{"compound": "Mg2AgAlS4", "space_group": "I-42m", "method": "PET-OMAD-S+D3(BJ) (machine-learned potential)", "unit cell volume [Å³]": 335.3, "number of formula units Z": 2, "volume per atom [Å³]": 20.95}
{"compound": "ZrNb2TaSi8", "space_group": "C222", "method": "PET-OMat-S (machine-learned potential)", "unit cell volume [Å³]": 364.6, "number of formula units Z": 2}
{"compound": "LiAg₂Ge", "space_group": "Fm-3m, No. 225", "method": "DFT (r2SCAN)", "volume of the unit cell [Å³]": 258.6, "number of formula units Z": 4}
{"compound": "RbAgHfTe₃", "space_group": "P2₁/m, No. 11", "method": "r²SCAN+rVV10", "conventional cell volume [Å³]": 381.5, "number of formula units Z": 2}
{"compound": "iridium trioxide", "space_group": "P6₃22, No. 182", "method": "MACE-MPA-0 (machine-learned potential)", "unit-cell volume (Z = 2) [Å³]": 87.63}
{"compound": "Co₂InSe₂", "space_group": "I4/mmm, No. 139", "method": "DFT (r2SCAN)", "unit cell volume (10 atoms) [Å³]": 204.0, "volume per atom [Å³]": 20.40}
{"compound": "Heusler Fe₂MnGe", "method": "DFT (r2SCAN)", "unit-cell volume (16 atoms) [Å³]": 194.2}
{"compound": "La₃SnO₂", "space_group": "Fmmm, No. 69", "method": "hybrid DFT (HSE06)", "unit cell volume [Å³]": 564.6, "number of atoms in the cell": 24}
{"compound": "NaCuLu₂O₄", "space_group": "I-4m2, No. 119", "method": "DFT-PBEsol", "unit cell volume (Z = 2) [Å³]": 196.1}
{"compound": "MnRh₂Pb₄", "space_group": "P4/mmm, No. 123", "method": "r²SCAN+rVV10", "remark": "not the ground state", "cell volume V [Å³]": 150.3, "number of atoms in the cell": 7}
{"compound": "K₂Ta₂WO₉", "space_group": "P3m1, No. 156", "method": "DFT (r2SCAN)", "unit cell volume (Z = 1) [Å³]": 183.7, "volume per atom [Å³]": 13.12}
{"compound": "MnFePd₃Ni₃", "space_group": "C2/m, No. 12", "method": "hybrid DFT (HSE06)", "remark": "doubtful: the cell isn't fully relaxed", "cell volume V [Å³]": 220.9, "number of atoms in the cell": 16, "volume per atom [Å³]": 13.81}